DFT results

| Compound | Symmetry | Method | Result |
|---|---|---|---|
| SnBi3K3O8 | R-3m, No. 166 | DFT-r2SCAN | effective mass of conduction electrons within the a–b plane 0.39 mₑ; electron m* (∥ c) 2.1 mₑ |
| AuLiI2 | R-3m, No. 166 | r2SCAN+rVV10 | effective mass of conduction electrons within the a–b plane 1.3 mₑ; electron m* (∥ c) 0.14 mₑ |
| AlY3O6 | Cmc21, No. 36 | DFT-r2SCAN | effective electron mass in the a direction 0.62 mₑ; electron m* (∥ b) 1.1 mₑ; electron m* (∥ c) 1.8 mₑ |
| C18H38Cl4CrO4Zn2 | P-1, No. 2 | r2SCAN+rVV10 | effective mass of electrons at an angle of 2° to the crystallographic a axis 31 mₑ |
| TaFeZn2O6 | P21/m, No. 11 | r2SCAN+U | effective electron mass in the a direction 4.4 mₑ; effective electron mass along c* 35 mₑ |
| CuC10N3H9Cl2 | C2, No. 5 | r2SCAN+rVV10 | electron effective mass in a direction tilted 13 degrees from the perpendicular to the ab plane 14 mₑ; electron m* (∥ b) 21 mₑ; effective mass of electrons at an angle of 13° to the crystallographic a axis 24 mₑ |
| Al2Mg3Se6 | R3, No. 146 | r2SCAN+rVV10 | effective mass of conduction electrons within the a–b plane 0.27 mₑ; electron m* (∥ c) 0.24 mₑ |
| ordered Rb0.5K0.5Cl3 | P2/m, No. 10 | r2SCAN+rVV10 | effective mass mn* for electrons 19° away from [101] 0.78 mₑ; electron m* (∥ b) 9.8 mₑ; effective mass mn* for electrons 5° away from [10−1] 10 mₑ |
| MoPrO4Cl | P21/c, No. 14 | DFT-r2SCAN | electron m* (∥ c) 1.9 mₑ; electron m* (∥ b) 3.5 mₑ |
| V5MgO12 | P1, No. 1 | r2SCAN+U | effective mass mn* for electrons 18° away from [1−10] 2.1 mₑ; electron effective mass in a direction tilted 13 degrees from the c axis 3.9 mₑ; effective mass mn* for electrons 24° away from [110] 8.7 mₑ |
| C20H12F4N2 | P21/c | r2SCAN+rVV10 | electron m* (∥ b) 2.3 mₑ; effective electron mass in the a direction 34 mₑ |
| C32H36FeN4 | P-1, No. 2 | r2SCAN+rVV10 | effective mass of electrons at an angle of 5° to the crystallographic a axis 1.8 mₑ; electron effective mass at 8° from the b axis 11 mₑ; electron effective mass in a direction tilted 5 degrees from the perpendicular to the ab plane 36 mₑ |